PBEsol+U+SOC run on Zn3CoSr (No. 221), external pressure of 15 GPa finished: electronic DOS in a window of about ±0.2 eV centered on the Fermi energy = 0.410 states/eV per atom
r2SCAN meta-GGA run on Ti3MoAl2 (P-3m1), +1.5% uniaxial strain along [0001], other dimensions held (remark: doubtful: the average over energy may be far from the value at the Fermi level itself, and can even change the other way) finished: electronic DOS in a window of about ±0.2 eV centered on the Fermi energy = 0.410 states/eV per atom
r2SCAN meta-GGA run on Zn2NiRh (No. 225) finished: electronic DOS in a window of about ±0.2 eV centered on the Fermi energy = 0.347 states/eV per atom, mean Fermi velocity ⟨v_F⟩ = 5.570 10⁵ m/s, isotropically averaged Drude plasma energy = 5.435 eV, direction-averaged ρλ = 12.21 10⁻¹⁶ Ω m²
BLYP run on FeVNb (No. 74), (010) plane strained biaxially by +2.4%, remaining dimensions unchanged finished: electronic DOS in a window of about ±0.2 eV centered on the Fermi energy = 1.335 states/eV per atom, spin polarization near the Fermi level = 4.36 %, maximum local spin moment = 0.819 μ_B